First-principles data

DFT (r2SCAN) gives monoclinic Pd4Pt2Au3 (space group No. 12) a Pd 4d projected DOS at the Fermi level (states/eV per Pd atom) of 1.12, a Pt 5d projected DOS at the Fermi level (states/eV per Pt atom) of 1.48 and an Au 5d projected DOS at the Fermi level (states/eV per Au atom) of 0.28.

DFT (r2SCAN) gives YC7 (space group C2/m) a D_calc of 3.49 g/cc, a decomposition energy (negative if stable) of 57 meV/atom, an atomisation energy per atom of 7.28 eV/atom and a DOS(E_F) of 0.20 per eV per atom.

DFT (r2SCAN) predicts that B2 indium monotelluride (at p = 3 GPa) has a lattice parameter a of 3.784 angstrom, a D_calc of 7.429 g/cc, a ⟨d_NN⟩ of 3.277 angstrom, a minimum first-shell coordination distance d_min of Te of 3.277 angstrom, a maximum first-shell Te–neighbour separation r_max of 3.277 angstrom and a volume change of -5.918 %. In the lab, InTe (tetragonal, I4/mcm) at ambient pressure shows a density of 6.29 g/cm³.

rev-vdW-DF2 predicts that TaMo3Se7Te (space group P3m1) has a lattice parameter a of 3.371 angstrom, a c of 26.13 angstrom, a D_calc of 7.420 g/cc and a ⟨d_NN⟩ of 2.574 angstrom.

r2SCAN+rVV10 gives cubic ScF3 (110) covered by tetragonal In (101) a shortest interatomic distance across the interface of 2.70 angstrom and an interface dipole (ID) of -0.866 eV.

DFT (r2SCAN) predicts that Ti2Ta2NbC5 (space group R3m) has an imaginary part of the interband dielectric function at 3 eV of 12 and an imaginary part of the interband dielectric function at 5 eV of 11.

DFT (r2SCAN) predicts that monoclinic Zr8NbBi2 (space group No. 12) has a bismuth 6p occupation number per atom of 3.6 and an occupied Bi 6p band centre relative to E_F of -3.55 eV.

r2SCAN + SOC gives holes in Bi4GeTe6S (space group P-3m1) (remark: The undoped crystal's own electrons and holes change the coefficient by 10 μV/K or more up to 10¹⁹ per cm³ at 300 K, up to 10²⁰ at 600 K and up to 10²⁰ at 900 K, and the second set's often at heavier doping and lower temperature too. Those values, of which some even have their sign reversed, hang on the gap, and on giving electrons and holes the same relaxation time. r2SCAN can close a real gap. HSE06 gives these bands a gap of 0.06 eV) an absolute Seebeck coefficient S(T = 300 K) at doping level N = 1e+19 cm⁻³ of 140 μV K⁻¹ and an absolute Seebeck coefficient S(T = 300 K) at doping level N = 1e+20 cm⁻³ of 115 μV K⁻¹.

DFT (r2SCAN) predicts that tetragonal ScMn2Ge2 (space group No. 139) has a size of the Mn NMR quadrupolar coupling C_Q of 11.9 MHz, a highest Mn NQR frequency of 3.48 MHz, a principal component of the electric field gradient at the germanium site of 4.21 ×10²¹ V/m², an EFG asymmetry (Ge) of 0.14, a size of the Ge NMR quadrupolar coupling C_Q of 20.0 MHz and a highest Ge NQR frequency of 3.32 MHz.

r2SCAN+rVV10 predicts that CsK2LiI4 (space group Cmcm) has a cesium 5p occupation number per atom of 6.0, an occupied Cs 5p band center relative to the valence band maximum of -7.18 eV, a potassium 3p occupation number per atom of 6.0, an occupied K 3p band center relative to the valence band maximum of -12.27 eV, an iodine 5p occupation number per atom of 5.7 and an occupied I 5p band center relative to the valence band maximum of -0.75 eV.

DFT (r2SCAN) predicts that tetragonal SrCa2YPt (space group No. 123) has a λ_dip (reflectance) of 670 nm and a R_min at the reflectivity dip of 56 %.

hybrid DFT (HSE06) predicts that triclinic CaLaAgFeO6 (space group No. 1) has a calculated minimum direct band gap of 1.06 eV.

DFT (r2SCAN) predicts that the point defect Sb_Sn (site 6 of 6) in monoclinic Sn3Ge2 (space group No. 8) (1 out of 18) has a lattice parameter a of 10.90 angstrom, a b-axis lattice constant of 5.500 angstrom, a c of 8.384 angstrom, a mean dopant–neighbour distance over the 8 closest atoms of 3.163 angstrom and a ΔV/V (per-atom volumes) of 0.169 %.

DFT (r2SCAN) gives O3-NaScO2 a D_calc of 3.57 g/cc, a decomposition energy (negative if stable) of -195 meV/atom and an atomisation energy per atom of 5.81 eV/atom.

DFT (r2SCAN) predicts that Mn3N (space group P6322) (remark: not the ground state; doubtful) has a mean atomic volume of 11.5 Å3/atom.

hybrid DFT (HSE06) gives interstitial Ru in amorphous InGaZnO4 (remark: this method missed its lab check; a learned potential made the glass; only 3 of 6 sites gave a value) a standard deviation over sites of the vertical charge transition level above the VBM, charge 0 to +1 of 0.53 eV.